[DFT-r2SCAN] CsMo6S12 [P-1, no. 2]: magnetic moment = 0.00 μB per formula unit
[DFT-HSE06] Na5Cd2InZr2O10 [C2/m, no. 12]: magnetic moment = 0.00 μB per formula unit
[DFT-r2SCAN] Mo3Ge5 [P-4n2]: magnetic moment = 0.00 μB per formula unit
[DFT-r2SCAN] LuPd2Al [Pnma, no. 62]: magnetic moment = 0.00 μB per formula unit
[r2SCAN+rVV10] Rb2CuNbTe4 [C2, no. 5]: magnetic moment = 0.00 μB per formula unit
[DFT-r2SCAN] Sc3Co8Ga [R3m, no. 160]: magnetic moment = 10.91 μB per formula unit
[r2SCAN+U] KCu4MgV3O13 [P21/m]: magnetic moment = 0.00 μB per formula unit
[DFT-r2SCAN] LaMo3N5 [P1]: magnetic moment = 0.00 μB per formula unit
[r2SCAN+rVV10] Cs3TmS3 [C2/m, no. 12] (remark: 4f moments left out): magnetic moment = 0.00 μB per formula unit
[DFT-r2SCAN] La3Ga2AlH18 [P-3, no. 147]: magnetic moment = 0.00 μB per formula unit
[vdW-DF2] PtAsO2F6 [Cmmm, no. 65] (remark: another spin order may be lower): magnetic moment = 0.99 μB per formula unit
[r2SCAN+rVV10] YBiCoS5 [P-1, no. 2]: magnetic moment = 0.00 μB per formula unit
[r2SCAN+rVV10] β-MoB2 [R-3m, no. 166]: magnetic moment = 0.00 μB per formula unit
[PBEsol+SOC] Sr2SnIrO6 [C2/m, no. 12]: magnetic moment = 0.19 μB per formula unit
[DFT-r2SCAN] YCoGe [Pnma, no. 62]: magnetic moment = 0.00 μB per formula unit
[DFT-r2SCAN] GeSiTe3 [P-31m, no. 162]: magnetic moment = 0.00 μB per formula unit
[DFT-r2SCAN] Ca3In4O8 [I4/mmm]: magnetic moment = 0.00 μB per formula unit
[r2SCAN+rVV10] Ba6Sb3O2 [I4/mmm, no. 139]: magnetic moment = 0.00 μB per formula unit
[DFT-r2SCAN] Ru3Zn2Si2 [I4/mmm, no. 139]: magnetic moment = 0.00 μB per formula unit
[RPBE] D03 Fe3Ga [Fm-3m, no. 225]: magnetic moment = 6.20 μB per formula unit
[DFT-r2SCAN] BaLaAlHfO6 [F-43m, no. 216]: magnetic moment = 0.00 μB per formula unit
[DFT-HSE06] AgAlSeS [Cc]: magnetic moment = 0.00 μB per formula unit
[r2SCAN+rVV10] NiSbTe [P3m1, no. 156]: magnetic moment = 0.00 μB per formula unit
[r2SCAN+rVV10] BaInSb [P4/nmm]: magnetic moment = 0.00 μB per formula unit